Simulation summary

Ca3Ag4Zn4 [C2/m] | r²SCAN | unscreened Drude plasma frequency ħω_p: 5.17 eV | lowest bare plasma energy over all polarisations: 4.72 eV | first (lowest) plasmon energy: 9.10 eV | plasmonic figure of merit −ε′/ε″ at 633 nm: 1.9 | solar-weighted absorptance of an optically thick sample: 20 % | daylight transmittance of a 10 nm film: 40 %
AgPdHf [P4/nmm] | r²SCAN | unscreened Drude plasma frequency ħω_p: 4.11 eV | lowest bare plasma energy over all polarisations: 3.36 eV | first (lowest) plasmon energy: 11.40 eV | solar-weighted absorptance of an optically thick sample: 53 % | daylight transmittance of a 10 nm film: 28 % | width of the energy range where the principal components of Re ε differ in sign: 0.00 eV
Ni25Ba6S27 [Pm-3m] | r²SCAN | unscreened Drude plasma frequency ħω_p: 1.31 eV | first (lowest) plasmon energy: 15.55 eV | solar-weighted absorptance of an optically thick sample: 56 % | daylight transmittance of a 10 nm film: 47 % | ⟨ε_2^inter⟩ (800–2500 nm): 22
PtBaSb [I41md] | r2SCAN+rVV10 | unscreened Drude plasma frequency ħω_p: 3.11 eV | lowest bare plasma energy over all polarisations: 2.65 eV | first (lowest) plasmon energy: 11.99 eV | plasmonic figure of merit −ε′/ε″ at 633 nm: 0.38 | solar-weighted absorptance of an optically thick sample: 56 % | daylight transmittance of a 10 nm film: 49 %
Al2PtLaGe [I4mm] | r²SCAN | unscreened Drude plasma frequency ħω_p: 3.81 eV | lowest bare plasma energy over all polarisations: 3.53 eV | first (lowest) plasmon energy: 14.64 eV | solar-weighted absorptance of an optically thick sample: 45 % | daylight transmittance of a 10 nm film: 21 % | width of the energy range where the principal components of Re ε differ in sign: 0.00 eV
LaRuSn [Pnma] | r²SCAN | unscreened Drude plasma frequency ħω_p: 2.64 eV | lowest bare plasma energy over all polarisations: 2.27 eV | first (lowest) plasmon energy: 14.12 eV | solar-weighted absorptance of an optically thick sample: 48 % | daylight transmittance of a 10 nm film: 24 % | width of the energy range where the principal components of Re ε differ in sign: 0.00 eV
ZnPt6Y2B [R-3m] | r²SCAN | unscreened Drude plasma frequency ħω_p: 3.50 eV | lowest bare plasma energy over all polarisations: 3.34 eV | solar-weighted absorptance of an optically thick sample: 45 % | daylight transmittance of a 10 nm film: 20 % | width of the energy range where the principal components of Re ε differ in sign: 0.00 eV | ⟨ε_2^inter⟩ (800–2500 nm): 27
CuIrSr2N [P4/mmm] | r²SCAN | unscreened Drude plasma frequency ħω_p: 4.68 eV | lowest bare plasma energy over all polarisations: 3.20 eV | first (lowest) plasmon energy: 11.55 eV | plasmonic figure of merit −ε′/ε″ at 633 nm: 0.39 | solar-weighted absorptance of an optically thick sample: 47 % | daylight transmittance of a 10 nm film: 39 %
CuRhBa2N [P4/mmm] | r2SCAN+rVV10 | unscreened Drude plasma frequency ħω_p: 4.10 eV | lowest bare plasma energy over all polarisations: 3.05 eV | first (lowest) plasmon energy: 7.47 eV | onset of interband transitions: 0.49 eV | solar-weighted absorptance of an optically thick sample: 52 % | daylight transmittance of a 10 nm film: 36 %
YRhPt2 [P4/mmm] | r²SCAN | unscreened Drude plasma frequency ħω_p: 5.59 eV | lowest bare plasma energy over all polarisations: 5.49 eV | first (lowest) plasmon energy: 13.01 eV | plasmonic figure of merit −ε′/ε″ at 633 nm: 0.23 | solar-weighted absorptance of an optically thick sample: 40 % | daylight transmittance of a 10 nm film: 26 %
AuTi4C2P [P-6m2] | r²SCAN | unscreened Drude plasma frequency ħω_p: 3.38 eV | lowest bare plasma energy over all polarisations: 1.81 eV | first (lowest) plasmon energy: 15.36 eV | solar-weighted absorptance of an optically thick sample: 46 % | daylight transmittance of a 10 nm film: 31 % | width of the energy range where the principal components of Re ε differ in sign: 0.00 eV
AlCu2Ca2 [Immm] | r²SCAN | unscreened Drude plasma frequency ħω_p: 4.41 eV | lowest bare plasma energy over all polarisations: 2.86 eV | first (lowest) plasmon energy: 11.70 eV | plasmonic figure of merit −ε′/ε″ at 633 nm: 1.1 | solar-weighted absorptance of an optically thick sample: 28 % | daylight transmittance of a 10 nm film: 41 %
Mg2Th [Fd-3m] | r²SCAN | unscreened Drude plasma frequency ħω_p: 3.70 eV | first (lowest) plasmon energy: 12.04 eV | plasmonic figure of merit −ε′/ε″ at 633 nm: 0.59 | solar-weighted absorptance of an optically thick sample: 27 % | daylight transmittance of a 10 nm film: 19 % | ⟨ε_2^inter⟩ (800–2500 nm): 59
In2ZnPt2 [Immm] | r²SCAN | unscreened Drude plasma frequency ħω_p: 6.91 eV | lowest bare plasma energy over all polarisations: 5.19 eV | first (lowest) plasmon energy: 13.62 eV | plasmonic figure of merit −ε′/ε″ at 633 nm: 0.71 | solar-weighted absorptance of an optically thick sample: 34 %
Sn2YCa [Pmc21] | r²SCAN | unscreened Drude plasma frequency ħω_p: 3.11 eV | lowest bare plasma energy over all polarisations: 2.04 eV | first (lowest) plasmon energy: 12.90 eV | solar-weighted absorptance of an optically thick sample: 53 % | daylight transmittance of a 10 nm film: 29 % | width of the energy range where the principal components of Re ε differ in sign: 0.00 eV
Sr2CaPd4In3 [P-4m2] | r²SCAN | unscreened Drude plasma frequency ħω_p: 4.24 eV | lowest bare plasma energy over all polarisations: 3.92 eV | first (lowest) plasmon energy: 10.17 eV | plasmonic figure of merit −ε′/ε″ at 633 nm: 0.86 | solar-weighted absorptance of an optically thick sample: 35 % | daylight transmittance of a 10 nm film: 46 %